{"formula": "HfNb₃(PO₄)₆", "sg": "R3", "xc": "r²SCAN", "number of 5d electrons per hafnium atom in filled states": 1.6, "normalized first moment of the occupied Hf 5d projected density of states about the VBM [eV]": -7.26, "number of 4d electrons per niobium atom in filled states": 2.4, "normalized first moment of the occupied Nb 4d projected density of states about the VBM [eV]": -7.15, "number of 3p electrons per phosphorus atom in filled states": 1.0, "normalized first moment of the occupied P 3p projected density of states about the VBM [eV]": -8.62}
{"formula": "LaZnSi", "sg": "Pmmm", "xc": "r²SCAN", "La 5d contribution to N(EF) in states per eV per La atom": 1.16, "La 4f contribution to N(EF) in states per eV per La atom": 0.070, "Zn 3d contribution to N(EF) in states per eV per Zn atom": 0.016, "Si 3p contribution to N(EF) in states per eV per Si atom": 0.12}
{"formula": "GaCrNbO6", "sg": "P42nm", "xc": "r2SCAN+U", "ab-plane effective electron mass [m_e]": 6.2, "conduction-band effective mass along c [m_e]": 7.6}
{"formula": "NiInGe", "sg": "P4/nmm", "xc": "r²SCAN", "calculated VBM–CBM gap [eV]": 0.00}